First-principles data

When the Mössbauer hyperfine parameters of 121Sb in MoSbO5 [No. 14] is calculated with r²SCAN, the quadrupole coupling eQV_zz at the Sb site is 4.25 mm/s, the principal EFG component Vzz at the Sb site is -9.69 ×10²¹ V/m² and the asymmetry parameter of the electric field gradient at Sb is 0.23.
When PtLa2Na2O6 [No. 5] is calculated with r²SCAN, the mean Na Bader volume is 8.1 Å^3, the mean La Bader volume is 18.2 Å^3, the mean Pt Bader volume is 12.1 Å^3 and the mean O Bader volume is 14.0 Å^3.
We ran r²SCAN+rVV10 on AmCsI3 [No. 63] and found that its unsigned on-site spin magnetic moment (Am, w/ SOC) is 6.55 μB and its net spin magnetic moment including spin–orbit interaction is 6.87 μB per formula unit.
When Al6GaAuLa2 [No. 99] is calculated with r²SCAN, the electronic density of states N(EF) with SO coupling is 0.25 per eV per atom.